[DFT-PBEsol] Ti₄NiH₅ (space group #44): unit cell volume (20 atoms) = 174.8 Å³